Computed values

According to r²SCAN, Nb8Pd (I4/mmm) has a distance between nearest niobium atoms of 2.83 Å and a first-neighbor distance r(Nb–Pd) of 2.84 Å.